Simulation summary

formula	symmetry	case	method	remark	net spin magnetic moment per cell [Bohr magnetons]	largest local spin magnetic moment μ_spin [Bohr magnetons]
half-Heusler TiPtGe	F-43m	Ni substituting for Ti, 1 in 8	GGA-PBEsol	doubtful: the moment doesn't fit the electron count, so bands are partly filled on this k-mesh	1.597	0.819